With r2SCAN+rVV10, we obtain for Li<sub>3</sub>Sr<sub>2</sub>HgSb<sub>4</sub> (P-4m2) a colour CIELAB (L*) of 65, a colour CIELAB (a*) of 1, a colour CIELAB (b*) of -10 and a colour CIELAB (C*) of 10.
Calculations on Ni2BiAs (Pbcm) with DFT-r2SCAN yield a colour CIELAB (L*) of 80, a colour CIELAB (a*) of 3, a colour CIELAB (b*) of 9 and a colour CIELAB (C*) of 9.
With DFT-r2SCAN, we obtain for MnB (I4<sub>1</sub>/amd) a colour CIELAB (L*) of 79, a colour CIELAB (a*) of -1, a colour CIELAB (b*) of 4 and a colour CIELAB (C*) of 4.
With DFT-r2SCAN, we obtain for Ba2ZrO3 (Immm) a colour CIELAB (L*) of 56, a colour CIELAB (a*) of -6, a colour CIELAB (b*) of 1 and a colour CIELAB (C*) of 6.
Calculations on tetragonal BaSnSe₂F (#129) with r2SCAN+rVV10 yield a colour CIELAB (L*) of 61, a colour CIELAB (a*) of 1, a colour CIELAB (b*) of -1 and a colour CIELAB (C*) of 1.
With DFT-r2SCAN, we obtain for Zr<sub>4</sub>InSn (P4/mcc) a colour CIELAB (L*) of 77, a colour CIELAB (a*) of -3, a colour CIELAB (b*) of 6 and a colour CIELAB (C*) of 7.
With DFT-r2SCAN, we obtain for La<sub>5</sub>Ru<sub>2</sub>Ga (I4/mcm) a colour CIELAB (L*) of 83, a colour CIELAB (a*) of 0.00, a colour CIELAB (b*) of 3 and a colour CIELAB (C*) of 3.
Calculations on Pd<sub>6</sub>BiSb<sub>2</sub> (P-62m) with DFT-r2SCAN yield a colour CIELAB (L*) of 78, a colour CIELAB (a*) of -1, a colour CIELAB (b*) of 10 and a colour CIELAB (C*) of 10.
With r2SCAN+rVV10, we obtain for Zr<sub>2</sub>GaTe (Cmcm) a colour CIELAB (L*) of 70, a colour CIELAB (a*) of 1, a colour CIELAB (b*) of 1 and a colour CIELAB (C*) of 2.
With DFT-r2SCAN, we obtain for CaNi<sub>2</sub>Si<sub>3</sub> (C2/m) a colour CIELAB (L*) of 76, a colour CIELAB (a*) of -1, a colour CIELAB (b*) of 4 and a colour CIELAB (C*) of 4.
Calculations on Ti<sub>8</sub>IrPd<sub>3</sub> (P4/mmm) with DFT-r2SCAN yield a colour CIELAB (L*) of 82, a colour CIELAB (a*) of -2, a colour CIELAB (b*) of 4 and a colour CIELAB (C*) of 4.
With DFT-r2SCAN, we obtain for Y<sub>2</sub>PtAl<sub>8</sub> (P4/mmm) a colour CIELAB (L*) of 79, a colour CIELAB (a*) of 0.00, a colour CIELAB (b*) of -3 and a colour CIELAB (C*) of 3.
Calculations on Zn<sub>7</sub>Ga (Fm-3m) with DFT-r2SCAN yield a colour CIELAB (L*) of 96, a colour CIELAB (a*) of -2, a colour CIELAB (b*) of 11 and a colour CIELAB (C*) of 11.
With DFT-r2SCAN, we obtain for tetragonal ErCo₂B₂ (#139) a colour CIELAB (L*) of 74, a colour CIELAB (a*) of 1, a colour CIELAB (b*) of 7 and a colour CIELAB (C*) of 7.
Calculations on CaRh<sub>3</sub>C (Pm-3m) with DFT-r2SCAN yield a colour CIELAB (L*) of 82, a colour CIELAB (a*) of -4, a colour CIELAB (b*) of 6 and a colour CIELAB (C*) of 7.
Calculations on Ru<sub>2</sub>MoSi (P4/mmm) with DFT-r2SCAN yield a colour CIELAB (L*) of 82, a colour CIELAB (a*) of -3, a colour CIELAB (b*) of 3 and a colour CIELAB (C*) of 4.
With DFT-r2SCAN, we obtain for Sc<sub>4</sub>Ag (I4/mmm) a colour CIELAB (L*) of 75, a colour CIELAB (a*) of -3, a colour CIELAB (b*) of 6 and a colour CIELAB (C*) of 7.
Calculations on SrZn<sub>2</sub> (P6/mmm) with DFT-r2SCAN yield a colour CIELAB (L*) of 85, a colour CIELAB (a*) of 1, a colour CIELAB (b*) of 2 and a colour CIELAB (C*) of 2.
With DFT-r2SCAN, we obtain for WCr<sub>2</sub>Al (Fm-3m) a colour CIELAB (L*) of 76, a colour CIELAB (a*) of 2, a colour CIELAB (b*) of -9 and a colour CIELAB (C*) of 9.
With DFT-r2SCAN, we obtain for YFeRh4Ga2 (P4/mmm) a colour CIELAB (L*) of 78, a colour CIELAB (a*) of 1, a colour CIELAB (b*) of -1 and a colour CIELAB (C*) of 1.
Calculations on SrPdIn (Pbcm) with DFT-r2SCAN yield a colour CIELAB (L*) of 84, a colour CIELAB (a*) of -3, a colour CIELAB (b*) of 7 and a colour CIELAB (C*) of 8.
With DFT-r2SCAN, we obtain for LaNiRuAs2 (P4/nmm) a colour CIELAB (L*) of 74, a colour CIELAB (a*) of 1, a colour CIELAB (b*) of -5 and a colour CIELAB (C*) of 5.
With DFT-r2SCAN, we obtain for CaIrGe<sub>2</sub> (Immm) a colour CIELAB (L*) of 73, a colour CIELAB (a*) of 1, a colour CIELAB (b*) of 7 and a colour CIELAB (C*) of 7.
Calculations on CaMgAu<sub>4</sub>Sn<sub>2</sub> (R-3m) with DFT-r2SCAN yield a colour CIELAB (L*) of 86, a colour CIELAB (a*) of 1, a colour CIELAB (b*) of 5 and a colour CIELAB (C*) of 5.